r²SCAN+U run on MnPdF₄ (No. 3) finished: unit cell volume (Z = 3) = 239.0 Å³
r²SCAN+rVV10 run on GaSiS3 (P-31m) finished: volume of the unit cell (10 atoms) = 199.4 Å³, volume per atom = 19.94 Å³
DFT-HSE06 run on Sc2CoCrO6 (R-3) finished: conventional cell volume (hexagonal axes) = 303.2 Å³, number of formula units Z = 3
rev-vdW-DF2 run on silver tungsten sulfide (No. 121) finished: volume of the conventional unit cell (Z = 2) = 338.4 Å³
DFT-r2SCAN run on α-La₂WO₆ finished: conventional cell volume = 814.9 Å³, number of formula units Z = 6, volume per atom = 15.09 Å³
DFT-r2SCAN run on AuYO2 (P63/mmc) finished: cell volume = 114.9 Å³, number of formula units Z = 2
Stillinger-Weber (force field) run on Cd₂ZnSeTe₂ (No. 44) finished: conventional cell volume (12 atoms) = 359.1 Å³, volume per atom = 29.93 Å³
DFT (LDA) run on Pb3Sn2Se4S (Cm) finished: cell volume (20 atoms) = 519.3 Å³, volume per atom = 25.96 Å³
DFT-PBEsol run on MgRh₂NiC (No. 123) finished: cell volume V (5 atoms) = 60.82 Å³
SevenNet-l3i5 (machine-learned potential) run on L21 TiMn₂Ge finished: unit cell volume (Z = 4) = 202.7 Å³
DFT-HSE06 run on PtCu2Al4 (Cmmm) finished: conventional cell volume (Z = 2) = 205.3 Å³, volume per atom = 14.67 Å³
DFT-r2SCAN run on Ag5Au6Zn (C2/m) finished: unit cell volume (Z = 2) = 411.6 Å³